Simulation summary

compound	symmetry	functional	result
TiPtSi	F-43m	GGA-PBEsol	cell volume (Z = 4) 199.1 Å³; volume per atom 16.59 Å³
AgAlPbS4	C2	PET-OMAD-S (machine-learned potential)	unit-cell volume 980.6 Å³; number of formula units Z 6; volume per atom 23.35 Å³
BaBi2NiO6	P21	r2SCAN+U	volume of the conventional unit cell 280.4 Å³; number of formula units Z 2
rock-salt lead(II) telluride	-	revPBE	conventional cell volume (Z = 4) 289.5 Å³
diantimony pentoxide (Sb2O5)	C2/c, monoclinic	r2SCAN meta-GGA	unit cell volume (Z = 4) 322.9 Å³; volume per atom 11.53 Å³
21R-carborundum	R3m, rhombohedral	Tersoff (force field)	conventional cell volume (hexagonal axes, Z = 21) 411.5 Å³
inverse perovskite Sc3InN	-	GGA-PBEsol	unit cell volume 86.03 Å³; number of formula units Z 1; volume per atom 17.21 Å³
TiMo2B2	P4/mbm	r2SCAN meta-GGA	volume of the unit cell 112.4 Å³; number of atoms in the cell 10; volume per atom 11.24 Å³
Al2TiS4	R3m	r2SCAN+rVV10	unit-cell volume (hexagonal axes) 1519 Å³; number of formula units Z 12; volume per atom 18.08 Å³
In7Ga6SbP14	R3, rhombohedral	r2SCANh	unit cell volume (hexagonal axes, 84 atoms) 1964 Å³
KBa4Bi3O	I4/mcm	r2SCAN+rVV10	cell volume V (36 atoms) 1349 Å³; volume per atom 37.47 Å³
LaCu3Fe4O12	Im-3	r2SCAN+U	volume of the unit cell (Z = 2) 409.2 Å³